crystal, space group, system, theory, remark, result
ordered Hf0.5Zr0.5O2, Pc, "Sc replacing Hf complexed with Mg replacing Hf (Sc_Hf–Mg_Hf), ordered alloy", DFT-HSE06, the host may rearrange around Mg_Hf–Sc_Hf(+1); the host may rearrange around Mg_Hf(+1); a lower state of Mg_Hf(+1) may be missing, binding energy E_b (> 0 is attractive) for Mg_Hf[1+] + Sc_Hf[0] ⇌ (Mg_Hf-Sc_Hf)[1+] 1.14 eV
dolomite-type SrMg(CO3)2, -, -, DFT-r2SCAN, -, average Sr vibrational frequency ω_av 121 cm-1; average Mg vibrational frequency ω_av 320 cm-1; average C vibrational frequency ω_av 1021 cm-1; average O vibrational frequency ω_av 512 cm-1